Calculated properties

Compound & Symmetry & expt. & Functional & Result \\
\hline
Rb$_2$LiCl$_3$ (rubidium lithium chloride) & Cmcm, no. 63 & - & r2SCAN+rVV10 & D$_{calc}$ 2.88 g/cm^3; energy above the convex hull of competing phases 2 meV per atom; cohesive energy 3.43 eV per atom \\
NpPt$_2$Ge$_2$ (neptunium platinum germanide) & P2$_1$/c, no. 14 & - & PBEsol & D$_{calc}$ 14.09 g/cm^3; N(E$_F$) 1.72 per eV per atom \\
BaTe$_2$O$_6$ & Cmcm, no. 63 & - & PBE & D$_{calc}$ 5.85 g/cm^3; energy above the convex hull of competing phases 109 meV per atom; cohesive energy 4.23 eV per atom \\
defect chalcopyrite ZnIn$_2$Se$_4$ & - & density 5.44 g/cm³ (defect chalcopyrite) & r2SCAN+rVV10 & D$_{calc}$ 5.41 g/cm^3; energy above the convex hull of competing phases -19 meV per atom; cohesive energy 3.28 eV per atom \\
Mn$_4$Pt$_3$CuSb$_4$ (manganese platinum copper antimonide) & P$\bar{4}$3m, no. 215 & - & r2SCAN & D$_{calc}$ 9.52 g/cm^3; energy above the convex hull of competing phases -1 meV per atom; cohesive energy 4.16 eV per atom; N(E$_F$) 0.23 per eV per atom \\
Rb3NaW2O8 & P-3m1 & - & r2SCAN & D$_{calc}$ 4.98 g/cm^3; energy above the convex hull of competing phases 1 meV per atom; cohesive energy 5.36 eV per atom \\
CaICl$_3$ & P2/m, no. 10 & - & r2SCAN+rVV10 & D$_{calc}$ 2.87 g/cm^3; energy above the convex hull of competing phases 97 meV per atom; cohesive energy 3.21 eV per atom \\
BaNi2F6 & P-31m & - & r2SCAN+rVV10 & D$_{calc}$ 4.56 g/cm^3; energy above the convex hull of competing phases 46 meV per atom; cohesive energy 4.84 eV per atom \\
Sr2InTaO6 & P21/m & - & r2SCAN & D$_{calc}$ 6.99 g/cm^3; energy above the convex hull of competing phases 20 meV per atom; cohesive energy 6.06 eV per atom \\
Ta$_4$WTe$_2$ (tantalum tungsten telluride) & I4/mmm, no. 139 & - & r2SCAN+rVV10 & D$_{calc}$ 13.39 g/cm^3; energy above the convex hull of competing phases 51 meV per atom; cohesive energy 6.87 eV per atom; N(E$_F$) 0.52 per eV per atom \\
Cs$_3$Zn$_4$Sb$_5$O$_{18}$ & C2/m, no. 12 & - & r2SCAN+rVV10 & D$_{calc}$ 5.55 g/cm^3; energy above the convex hull of competing phases 78 meV per atom; cohesive energy 4.14 eV per atom \\
Be$_3$As$_2$ (beryllium arsenide) & I4$_1$/acd, no. 142 & - & r2SCAN & D$_{calc}$ 3.96 g/cm^3; energy above the convex hull of competing phases -28 meV per atom; cohesive energy 3.60 eV per atom \\
RbAuBr$_3$ (rubidium gold bromide) & C2/m, no. 12 & - & r2SCAN+rVV10 & D$_{calc}$ 5.32 g/cm^3; energy above the convex hull of competing phases -8 meV per atom; cohesive energy 2.76 eV per atom \\
IrPt$_2$B$_2$ (iridium platinum boride) & P6$_3$/mmc, no. 194 & - & r2SCAN & D$_{calc}$ 16.67 g/cm^3; energy above the convex hull of competing phases 59 meV per atom; cohesive energy 6.39 eV per atom; N(E$_F$) 0.38 per eV per atom \\
CuAu-ordered Ga2AsP & P-4m2 & - & PBEsol & D$_{calc}$ 4.776 g/cm^3; avg. NN distance r$_{NN}$ 2.387 angstrom; average bond length from As to its 4 closest atoms 2.431 angstrom; average bond length from P to its 4 closest atoms 2.373 angstrom \\
TlGaSe$_2$ (thallium gallium selenide) & I4/mcm, no. 140 & density 6.72 g/cm³ (TlSe type, high-pressure form II, directly measured density) & r2SCAN+rVV10 & D$_{calc}$ 6.94 g/cm^3; energy above the convex hull of competing phases -81 meV per atom; cohesive energy 3.37 eV per atom \\